Hf4GeC2As (space group P-6m2) by r²SCAN → NN Hf–C separation 2.30 angstrom, NN Hf–As separation 2.71 angstrom, NN Hf–Ge separation 2.85 angstrom
RbAu(110) contacted by RhTe(10-10) by r²SCAN+rVV10 with HSE06 band edges (remark: this method failed a lab check: a barrier's change between two metals on one substrate) → barrier height ΦBn -0.0956 eV, barrier height ΦBp 0.276 eV
Mg6Ga5Sn (space group Cmmm) by r²SCAN → resistivity × MFP, worst axis 9.08 ×10⁻¹⁶ Ω m²
AlCs3S3 (space group #14) by r²SCAN+rVV10 → Vzz(Al) 1.82 ×10²¹ V/m², EFG asymmetry (Al) 0.51, magnitude of the Al quadrupole coupling constant 6.47 MHz, highest Al NQR frequency 1.85 MHz
MgSnTeO6 (space group P-31c) by r²SCAN shifted to the HSE06 gap → refractive index n (λ → ∞) 1.85, optical permittivity ε_opt 3.43, optical constant n at 589 nm 1.88, zero-frequency electronic birefringence Δn(0) 0.075, birefringence at 589 nm 0.075, Abbe coefficient 43
GaZn2Pt2Ti (space group #26) by r²SCAN → g(EF) 0.30 per eV per atom
CsAu3S2 (space group P-3m1), holes by HSE06 + SOC → absolute Seebeck coefficient S(T = 300 K) at doping level N = 1e+18 cm⁻³ 474 μV/K, absolute Seebeck coefficient S(T = 300 K) at doping level N = 1e+19 cm⁻³ 284 μV/K, absolute Seebeck coefficient S(T = 300 K) at doping level N = 1e+20 cm⁻³ 119 μV/K, absolute Seebeck coefficient S(T = 300 K) at doping level N = 1e+21 cm⁻³ 34 μV/K
Co8Y3La (space group #160) by r²SCAN → Drude plasma energy ħΩ_p 2.45 eV, root-mean-square Fermi velocity 2.44 ×10⁵ m/s, λ × ρ0 24.5 ×10⁻¹⁶ Ω m², minimum unscreened plasma frequency 2.14 eV, maximum plasma frequency 2.60 eV, product of resistivity and electron mean free path along the most favourable axis 21.9 ×10⁻¹⁶ Ω m²
Y3ScO6 (space group R-3), (10-11) surface, ending in half a plane of Y over O, from the bulk band edges by HSE06 → E_vac − E_VBM 6.26 eV
NaMg2(SO3)2(OH)·H2O (space group P-1) by r²SCAN+rVV10 → shear modulus of elasticity 27.0 GPa, tensile modulus 68.7 GPa, Poisson's ratio (μ) 0.27, crystal density 2.56 g cm⁻³, hydrostatic bulk modulus 44.8 GPa, AU 1.9
LaRbKSbSe4 (space group #10) by PET-OMat-S (machine-learned potential) → G_Hill 17.77 GPa, VRH-averaged elastic modulus E 44.91 GPa, Hill-averaged Poisson ratio 0.263, longitudinal sound velocity vl (polycrystalline) 3.520 km/s, S-wave velocity of the polycrystalline material 1.995 km/s, Debye characteristic temperature from elastic data 206.8 K
TiRh3/F-terminated diamond(100) Schottky junction by r²SCAN → interface energy per unit area -1.92 J/m^2
ZnIrMo (space group #99) by r²SCAN → g(EF) 0.39 per eV per atom
alpha-quartz SiO2 (space group P3221), S on O's site next to a vacancy of O by HSE06 → total magnetic moment in charge state 0 0 μB, total magnetic moment in charge state -1 1 μB
Cu5Ge2S7 (space group #5) by r²SCAN → Cu 3d PDOS at EF (states/eV/Cu atom) 0.52, Ge 4s PDOS at EF (states/eV/Ge atom) 0.009, Ge 4p PDOS at EF (states/eV/Ge atom) 0.036, S 3p PDOS at EF (states/eV/S atom) 0.38
Ce2Te7O17Cl2 (space group #13) by r²SCAN → number of electrons in occupied 5p states per Te atom 1.9, normalized first moment of the occupied Te 5p projected density of states about the VBM -4.25 eV, number of electrons in occupied 3p states per Cl atom 5.7, normalized first moment of the occupied Cl 3p projected density of states about the VBM -0.84 eV, number of electrons in occupied 2p states per O atom 4.9, normalized first moment of the occupied O 2p projected density of states about the VBM -2.64 eV
AuIBr (space group #2) by r²SCAN+rVV10 → g(EF) 0.50 per eV per atom
SnGa2In2 (space group #12) by r²SCAN → average Bader volume per In atom 25.4 Å3, average Bader volume per Ga atom 20.3 Å3, average Bader volume per Sn atom 29.4 Å3
In5Zn3 (space group #65) by r²SCAN → calculated band-gap energy 0.00 eV
Ti3S4Se2 (space group P3m1), Te substituting for Se (site 2 of 2), 1 in 8 by HSE06+D3(BJ) → ΔE_sub 0.71 eV
double perovskite TaInBa2O6, In antisite on the Ta site (InTa) by r²SCAN with HSE06 band edges (remark: further charges may be stable) → transition level ε(0/2−) measured from the VBM 0.72 eV, transition level ε(0/2−) measured down from the CBM 5.16 eV
SnGe4O9 (space group #5) by r²SCAN → calculated rate of change of the minimum vertical gap with the natural logarithm of volume 1.79 eV, hydrostatic bulk modulus 96.6 GPa
C11H11ClN2O (space group #4) by r²SCAN+rVV10 → magnitude of the Cl quadrupole coupling constant 68.2 MHz, highest Cl NQR frequency 34.2 MHz
Hf2CP (space group #166) by r²SCAN → g(EF) 0.29 per eV per atom